DFT results

Within PET-MAD-S 1.6+D3(BJ) (machine-learned potential), LiVOsSn [F-43m] is found to have a unit-cell volume (16 atoms) of 233.9 Å³ and a volume per atom of 14.62 Å³.

Within PET-OMat-S (machine-learned potential), AlCo4Mo2Ta [#115] is found to have a unit cell volume (Z = 1) of 104.9 Å³.

Si [#206] was studied in PBEsol, where its cell volume (16 atoms) equals 287.7 Å³.

Within EAM (force field), AgAl3 [#221] is found to have a conventional cell volume (Z = 1) of 66.79 Å³.

MgO5Sn2 [#63] was studied in HSE06, where its unit cell volume (32 atoms) equals 413.4 Å³.

Within PBEsol, MgZn4S4Te [R3m] is found to have a volume of the conventional unit cell (hexagonal axes) of 645.6 Å³ and a number of formula units Z of 3.

Within PET-OMat-S (machine-learned potential), CNNbTi [#160] is found to have a unit cell volume (hexagonal axes) of 127.3 Å³, a number of formula units Z of 3 and a volume per atom of 10.61 Å³.

GeSbSm [#63] was studied in r2SCAN, where its unit cell volume equals 301.8 Å³ and its number of atoms in the cell equals 12.

Within PET-OMat-S (machine-learned potential), BeNaP [#129] is found to have a volume of the unit cell (Z = 2) of 95.43 Å³ and a volume per atom of 15.90 Å³.

AlCs2F6Na [#225] was studied in r2SCAN, where its unit cell volume equals 632.8 Å³ and its number of atoms in the cell equals 40.

Within SevenNet-l3i5 (machine-learned potential), Ge6Ni7Zr4 [#229] is found to have a volume of the unit cell of 488.5 Å³, a number of atoms in the cell of 34 and a volume per atom of 14.37 Å³.

Within r2SCAN, AuMg2Pd3 [#123] is found to have a unit cell volume of 95.94 Å³, a number of atoms in the cell of 6 and a volume per atom of 15.99 Å³.

NbO4Y [#13] was studied in LDA, where its cell volume V (Z = 2) equals 140.1 Å³.

Within PBEsol, YGaH6 [Fm-3m] is found to have a volume of the unit cell (32 atoms) of 452.2 Å³ and a volume per atom of 14.13 Å³.

Ge3Te4 [#166] was studied in rev-vdW-DF2, where its unit cell volume (hexagonal axes) equals 578.8 Å³, its number of atoms in the cell equals 21 and its volume per atom equals 27.56 Å³.

Ge3S8Sn [#121] was studied in PBE+D3(BJ), where its unit-cell volume equals 548.9 Å³, its number of formula units Z equals 2 and its volume per atom equals 22.87 Å³.